We ran r²SCAN on Cl$_2$OOs [No. 71] and found that its unit cell volume (8 atoms) is 154.7 Å³. We ran PET-OMAD-S+D3(BJ) (machine-learned potential) on calcium dichloride (CaCl$_2$) [No. 166] and found that its unit cell volume (hexagonal axes) is 229.2 Å³, its number of formula units Z is 3 and its volume per atom is 25.47 Å³. We ran PBEsol on BrCsH$_2$Sn [No. 8] and found that its unit cell volume (Z = 2) is 280.8 Å³. We ran PBEsol on SnZr$_3$ [No. 63] and found that its unit cell volume is 344.2 Å³ and its number of atoms in the cell is 16. When Al$_2$BaO$_6$Pb [No. 123] is calculated with PBEsol, the unit cell volume is 112.0 Å³ and the number of formula units Z is 1. We ran r²SCAN on BNi$_{12}$Zn$_4$ [No. 229] and found that its unit cell volume is 367.9 Å³ and its number of atoms in the cell is 34. We ran r²SCAN on CoNaO$_4$Sn [No. 143] and found that its unit cell volume is 221.3 Å³, its number of formula units Z is 3 and its volume per atom is 10.54 Å³. When lead(II) selenate (PbSeO$_4$) [No. 88] is calculated with r²SCAN, the unit cell volume (24 atoms) is 344.6 Å³ and the volume per atom is 14.36 Å³. When wurtzite-derived orthorhombic zinc tin nitride [No. 33] is calculated with PBE, the unit cell volume (16 atoms) is 223.0 Å³. When NiPdTe$_3$ [No. 36] is calculated with r²SCAN, the unit cell volume (Z = 4) is 452.0 Å³ and the volume per atom is 22.60 Å³. When Ba$_3$CaO$_9$Sn$_2$ [No. 164] is calculated with MACE-MPA-0 (machine-learned potential), the unit cell volume (Z = 1) is 236.5 Å³. We ran PBE+D3 on B1 lithium fluoride and found that its unit cell volume (8 atoms) is 63.69 Å³ and its volume per atom is 7.961 Å³.